Ac2NiOsO8 (P-1) by r2SCAN+U => calculated band gap 0.58 eV
Mg-Pd-Cu-Sn compound MgPdCuSn (#216) by DFT-r2SCAN => density of states at the Fermi level with spin-orbit coupling 0.23 per eV per atom
indium bismuth sulfide InBiS₃ (#62) by SOGGA => mean atomic volume 23.2 Å3/atom
Ba-Mg-Cu compound BaMgCu₂ (#166) by r2SCAN+rVV10+SOC => density of states N(E) averaged over approximately E_F ± 0.2 eV 0.553 states/eV per atom, mean magnitude of the group velocity on the Fermi surface 5.391 10⁵ m/s
B4P2AsSb (Pmm2), at 15 GPa by DFT-r2SCAN => minimum optical phonon frequency ω_min at the Γ point (imaginary modes negative) 142.3 1/cm, κ_l,avg (300 K) 265.9 W/m-K, Tr(κ_L)/3 at 300 K with zero isotopic mass variance 327.7 W/m-K
nickel copper telluride NiCuTe (#216), (001) in-plane biaxial strain of -1% by DFT-HSE06 => mean atomic volume 16.4 Å3/atom
Gd5Pt3 (P63/mcm) by DFT-r2SCAN => max. atomic moment 7.24 μ_B, saturation magnetization 2.23 T, absolute value of the spin polarization at E_F 31 %, magnetic energy difference ΔE = E_other − E_FM (lowest-energy other order) 6 meV per magnetic atom
Mg2Cd2Te3Se (C2) by r2SCAN+rVV10 => specific heat at constant volume at 298 K 0.259 J g⁻¹ K⁻¹
Zn6CTeCl6 (P4/mmm) by DFT (LDA) => mean atomic volume 18.3 Å3/atom
Ni₂O(SO₄) (#12) by DFT-r2SCAN => mean atomic volume 12.0 Å3/atom
SrRuO3 (C2/m), at 300 K by DFT-r2SCAN => cubic anharmonic force as a percentage of the harmonic force at classical thermal displacements 14, percentage of the inverse lifetime of heat-carrying phonons due to four-phonon collisions 5, Wigner coherence term as a percentage of total κ_L 2
Ni2P2O7 (C2/m), (11-1) surface, ending in half a plane of O over half a plane of O and P by r2SCAN+U => energy of occupied surface states above the valence band maximum 1.18 eV, bulk CBM minus lowest unoccupied surface-state energy 0.36 eV, tensile surface stress τ averaged over in-plane directions 1.9 N/m
Ni3CuGe6 (I4/mmm) by DFT-r2SCAN => bulk elastic modulus 122 GPa
PuSnOSe₂ (#129) by r2SCAN+rVV10 => magnitude of the Pu spin magnetic moment with spin-orbit coupling 3.93 μ_B, total spin magnetic moment with spin-orbit coupling 4.39 μB per formula unit
amorphous Zn-doped In₂O₃ (6 cation % Zn) by r2SCAN+rVV10 (remark: a learned potential made the glass) => specific heat capacity in the harmonic approximation at 500 K 0.417 J g⁻¹ K⁻¹, specific heat capacity in the harmonic approximation at 600 K 0.428 J g⁻¹ K⁻¹
Co-Zn compound Co₄Zn (#87) by DFT-r2SCAN => bulk elastic modulus 187 GPa
MoTe₄Br (#2) by r2SCAN+rVV10 => calculated band gap 0.94 eV
calcium cobalt phosphide CaCo₂P₂ (#139) by DFT-PBEsol => ρ (I ∥ a) at 300 K 25 uOhm cm, ρ (I ∥ c) at 300 K 15 uOhm cm
Fe2CoNiGe8 (Immm), -0.8% biaxial strain in the (010) plane by DFT-HSE06 => density of states N(E) averaged over approximately E_F ± 0.4 eV 0.191 states/eV per atom, spin polarization near E_F 20.45 %, max. atomic spin moment m_s 1.399 μ_B
potassium silver neptunium chloride K₂AgNpCl₈ (#10) by r2SCAN+rVV10 => DOS effective mass m_d* of the conduction band 2.9 m₀, conduction-band effective DOS at 300 K 1.3e+20 cm⁻³, energy separation to the next conduction band of the same spin 1.31 eV, spin splitting between the conduction band edges 1.90 eV, effective mass of holes 9.8 m₀, valence band DOS mass 5.7 m₀
Ni-Ag-Sn compound Ni₃Ag₃Sn₂ (#99), (001) in-plane biaxial strain of -1.2% by DFT-r2SCAN => calculated band gap 0.00 eV
IrCoNi2Al4 (I4mm) by DFT-HSE06 => mean atomic volume 12.1 Å3/atom
Ba-Mg-Al compound BaMg₁₀Al₂ (#69), (010) slab by DFT-r2SCAN => surface energy σ 0.78 J m⁻²
eta-W₃Ni₃C by DFT-r2SCAN => one-dimensional r.m.s. amplitude of vibration of tungsten atoms at 0 K 0.028 Å, one-dimensional r.m.s. amplitude of vibration of nickel atoms at 0 K 0.037 Å, one-dimensional r.m.s. amplitude of vibration of carbon atoms at 0 K 0.052 Å